Within r²SCAN, ZnAl4O7 (C2/c, No. 15) (at 300 K) is found to have a lattice thermal conductivity within one 100 nm grain (a) of 2.7 W/(m K), a lattice thermal conductivity within one 100 nm grain (b) of 2.3 W/(m K) and a lattice thermal conductivity within one 100 nm grain (c) of 4.0 W/(m K). Al2Te5 (I4/m, No. 87) (at 600 K) was studied in r2SCAN+rVV10, where its lattice thermal conductivity within one 100 nm grain (a) equals 0.93 W/(m K), its lattice thermal conductivity within one 100 nm grain (b) equals 0.93 W/(m K) and its lattice thermal conductivity within one 100 nm grain (c) equals 1.4 W/(m K). CdAlAsSe (R3m, No. 160) (at 600 K) was studied in r2SCAN+rVV10, where its lattice thermal conductivity within one 100 nm grain (a) equals 3.8 W/(m K), its lattice thermal conductivity within one 100 nm grain (b) equals 3.8 W/(m K) and its lattice thermal conductivity within one 100 nm grain (c) equals 2.1 W/(m K). Within r2SCAN+U, Ni2HfSnO6 (R3, No. 146) (at 600 K) is found to have a lattice thermal conductivity within one 100 nm grain (a) of 3.8 W/(m K), a lattice thermal conductivity within one 100 nm grain (b) of 3.8 W/(m K) and a lattice thermal conductivity within one 100 nm grain (c) of 4.0 W/(m K).